{"formula": "In4NPSb2", "sg": "#156", "xc": "PET-MAD-S 1.6 (machine-learned potential)", "unit-cell volume [Å³]": 216.8, "number of atoms in the cell": 8, "volume per atom [Å³]": 27.10}
{"formula": "SrCa12Ag6", "sg": "#204", "xc": "DFT (r2SCAN)", "unit-cell volume [Å³]": 1295, "number of formula units Z": 2}
{"formula": "Pb2SrF6", "sg": "#139", "xc": "DFT (PBE)", "unit-cell volume (18 atoms) [Å³]": 335.2}
{"formula": "hcp Mg", "sg": "P63/mmc", "xc": "DFT (PBE)", "unit-cell volume (2 atoms) [Å³]": 45.58}
{"formula": "KAgSe", "sg": "#129", "xc": "vdW-DF-cx", "unit-cell volume (6 atoms) [Å³]": 151.9}
{"formula": "Sb4SSe2Te3", "sg": "#8", "xc": "PBE+D3(BJ)", "unit-cell volume [Å³]": 566.4, "number of formula units Z": 2, "volume per atom [Å³]": 28.32}
{"formula": "CoAu5In2Bi2", "sg": "P3m1", "xc": "MACE-MPA-0 (machine-learned potential)", "unit-cell volume (10 atoms) [Å³]": 223.7}
{"formula": "CdPbSTe", "sg": "#160", "xc": "DFT (PBEsol)", "unit-cell volume (hexagonal axes) [Å³]": 313.9, "number of atoms in the cell": 12}